{"compound": "AgCd2GaS4", "space_group": "Pmn21", "system": "(110) surface", "method": "RPBE", "remark": "relaxed again to a volume 9% larger than its try's", "adsorption energy of atomic carbon at the GGA-RPBE level [eV]": 4.47}
{"compound": "Ga7InSb8(110) surface", "space_group": "#216", "method": "RPBE", "remark": "relaxed again to a volume 9% larger than its try's", "adsorption energy of atomic carbon at the GGA-RPBE level [eV]": 4.32}